La<sub>4</sub>GeAs<sub>2</sub>Te [No. 10]
functional: r²SCAN+rVV10
states at the Fermi level per eV per atom of its element (Te 5s): 0.00
states at the Fermi level per eV per atom of its element (Te 5p): 0.015

Mo<sub>5</sub>Cr [No. 65]
functional: DFT (r2SCAN)
states at the Fermi level per eV per atom of its element (Mo 4d): 0.37
states at the Fermi level per eV per atom of its element (Cr 3d): 0.48

Ta<sub>5</sub>W<sub>4</sub> [No. 139]
functional: DFT (r2SCAN)
states at the Fermi level per eV per atom of its element (Ta 5d): 0.68
states at the Fermi level per eV per atom of its element (W 5d): 0.64

Ba2Pd6BiSb [C2/m]
functional: r²SCAN+rVV10
states at the Fermi level per eV per atom of its element (Ba 5d): 0.27
states at the Fermi level per eV per atom of its element (Pd 4d): 0.30
states at the Fermi level per eV per atom of its element (Bi 6s): 0.045
states at the Fermi level per eV per atom of its element (Bi 6p): 0.60
states at the Fermi level per eV per atom of its element (Sb 5s): 0.038
states at the Fermi level per eV per atom of its element (Sb 5p): 0.55

Tl<sub>5</sub>U<sub>2</sub>Br<sub>12</sub> [No. 12]
functional: r²SCAN+U
states at the Fermi level per eV per atom of its element (Tl 6s): 0.007
states at the Fermi level per eV per atom of its element (Tl 6p): 0.004
states at the Fermi level per eV per atom of its element (U 6d): 0.025
states at the Fermi level per eV per atom of its element (U 5f): 3.21
states at the Fermi level per eV per atom of its element (Br 4p): 0.046

Ti<sub>2</sub>Co<sub>5</sub>GaB<sub>2</sub> [No. 127]
functional: DFT (r2SCAN)
states at the Fermi level per eV per atom of its element (Ti 3d): 0.66
states at the Fermi level per eV per atom of its element (Co 3d): 0.41
states at the Fermi level per eV per atom of its element (Ga 4s): 0.018
states at the Fermi level per eV per atom of its element (Ga 4p): 0.11
states at the Fermi level per eV per atom of its element (B 2p): 0.10

CaAuSi [No. 194]
functional: DFT (r2SCAN)
states at the Fermi level per eV per atom of its element (Ca 3d): 0.27
states at the Fermi level per eV per atom of its element (Au 5d): 0.14
states at the Fermi level per eV per atom of its element (Si 3p): 0.75

La2Pd4Cu3 [Cmce]
functional: DFT (r2SCAN)
states at the Fermi level per eV per atom of its element (La 5d): 0.64
states at the Fermi level per eV per atom of its element (La 4f): 0.049
states at the Fermi level per eV per atom of its element (Pd 4d): 0.12
states at the Fermi level per eV per atom of its element (Cu 3d): 0.088